When tetragonal RbNaCa₂Nb₄O₁₃ in No. 123 is calculated with HSE, the calculated VBM–CBM gap is 3.01 eV.
When CdI2-type platinic oxide is calculated with HISS+SOC, the electron band mass is 0.89 m_e.
We ran r²SCAN on rhombohedral Mg₁₆Al₁₃ in No. 160 and found that its electronic DOS at the Fermi energy is 0.33 per eV per atom.
When monoclinic C₄H₇BrClNS₂ in No. 9 (under 0.5 GPa pressure) is calculated with GLLB-SC, the calculated VBM–CBM gap is 4.15 eV.
When silicon-site aluminum (Al_{Si}) in monoclinic Cu₂ZnSiTe₂Se₂ in No. 5 is calculated with a hydrogen-like model (on r2SCAN's band mass) (remark: a hydrogen-like estimate), the E_A − E_V is 0.05 eV and the depth of the deepest CTL from the closest band edge is 0.05 eV.
When monoclinic lithium vanadium diphosphate in No. 4 is calculated with r2SCAN+U, the elastic stiffness constant C44 is 64.5 GPa, the elastic stiffness constant C55 is 40.1 GPa, the elastic stiffness constant C66 is 67.4 GPa, the elastic stiffness constant C15 is -24.5 GPa, the elastic stiffness constant C25 is -23.2 GPa and the elastic stiffness constant C35 is -22.4 GPa.
When CaZnSiO4 in Cmcm is calculated with r²SCAN, the elastic stiffness constant C44 is 22.4 GPa, the elastic stiffness constant C55 is 52.2 GPa and the elastic stiffness constant C66 is 29.0 GPa.
When tetragonal CuBO₂ in No. 122 is calculated with r²SCAN, the D_calc is 5.51 g cm⁻³, the energy relative to competing phases is 232 meV per atom and the energy of cohesion is 5.54 eV per atom.
We ran r²SCAN on trigonal TiW₂TaCo₈ in No. 156 and found that its D_calc is 11.87 g cm⁻³, its average nearest-neighbor distance is 2.462 angstrom, its unit-cell parameter a is 4.732 angstrom, its lattice constant c is 7.706 angstrom and its average distance from the Ta site to its 16 nearest neighbors is 2.809 angstrom.
We ran r2SCAN+U on tetragonal MgFeAlO₄ in No. 91 and found that its elastic stiffness constant C11 is 331 GPa, its elastic stiffness constant C12 is 81.3 GPa, its elastic stiffness constant C13 is 150 GPa, its elastic stiffness constant C33 is 254 GPa, its elastic stiffness constant C44 is 126 GPa and its elastic stiffness constant C66 is 56.4 GPa.
We ran GGA-PBEsol on Na5CuO4 in C2/m and found that its heat of formation is -1.13 eV per atom.
We ran r2SCAN+rVV10 on a cubic sodium(100)/tetragonal tungsten disilicide (101) junction, coincidence cell 2 and found that its work of separation is 1.53 J/m², its shortest nearest-neighbour distance across the interface is 2.90 angstrom and its work function of Na minus that of WSi₂ is -2.50 eV.
We ran r2SCAN+rVV10 on the (001) surface of Cs2GeSe4 in C2/m (ending in Se over Cs) and found that its surface relaxation Δz of the outer Se atoms (relative to the slab center, outward positive) is 0.03 angstrom.
We ran r2SCAN+rVV10 on C10H9BrO3 in P21 and found that its electron effective mass perpendicular to the bc plane is 1.5 m_e, its electron effective mass along b is 1.5 m_e and its effective electron mass in the c direction is 6.3 m_e.
We ran r2SCAN+rVV10 on Na3Sr3SbAs2 in P-62m and found that its mean atoms-in-molecules (AIM) charge on Na is 0.77 e, its mean atoms-in-molecules (AIM) charge on Sr is 1.38 e, its mean atoms-in-molecules (AIM) charge on Sb is -2.17 e and its mean atoms-in-molecules (AIM) charge on As is -2.13 e.
When Mg2RuGe in Fm-3m is calculated with r2SCAN+rVV10, the heat of formation is 0.10 eV per atom.